[r2SCAN] tetragonal N4YZr4 in I4/m: bulk resistivity at room temperature = 32.0 micro-ohm cm
[PBEsol] tetragonal Fe4Zn5 in I4/mmm: bulk resistivity at room temperature = 11.0 micro-ohm cm
[r2SCAN] hexagonal AlHfPt in P-62m: bulk resistivity at room temperature = 63.0 micro-ohm cm
[r2SCAN] CrB-type BV: bulk resistivity at room temperature = 10.0 micro-ohm cm [lab value: resistivity = 35 μΩ cm (CrB type)]
[PBEsol] NbTi2InB in P4/mmm, on the lattice of HfTi2InB: bulk resistivity at room temperature = 82.4 micro-ohm cm
[PBEsol] L10 FePt: bulk resistivity at room temperature = 3.9 micro-ohm cm
[PBEsol] orthorhombic Al6MoNb in Cmmm: bulk resistivity at room temperature = 83.1 micro-ohm cm
[r2SCAN] MgTaRuRh in F-43m: bulk resistivity at room temperature = 15.0 micro-ohm cm
[r2SCAN] hexagonal B6MgNb2 in P6/mmm: bulk resistivity at room temperature = 12.7 micro-ohm cm
[PBEsol] orthorhombic B4Mg2Ru5 in Pbam: bulk resistivity at room temperature = 29.0 micro-ohm cm
[r2SCAN] orthorhombic CaGa2Mg5 in Immm: bulk resistivity at room temperature = 15.0 micro-ohm cm
[r2SCAN] In in I4/mmm: bulk resistivity at room temperature = 10.7 micro-ohm cm [lab value: resistivity = 8 μΩ cm (293 K, bulk metal)]
[PBEsol] cubic Cu4NbRh in F-43m: bulk resistivity at room temperature = 25.9 micro-ohm cm
[PBEsol] hexagonal BaZn2 in P6/mmm: bulk resistivity at room temperature = 32.9 micro-ohm cm
[r2SCAN] HfZrCN in Pmma: bulk resistivity at room temperature = 40.3 micro-ohm cm
[r2SCAN] cubic Mo3NPd2 in P4_132: bulk resistivity at room temperature = 110.0 micro-ohm cm